Computed values

| compound | symmetry | theory | result |
|---|---|---|---|
| trigonal MnScPaO6 | No. 149 | HSE06 | sizes of the largest moments within atomic spheres (Mn) 2.64 μB |
| GaAlSb2 | R3m | r2SCAN | band gap's slope at 300 K (by thermal expansion) -0.05 meV/K; band gap's zero point shift (by thermal expansion) -17 meV; band gap's shift at 300 K (by thermal expansion) -22 meV |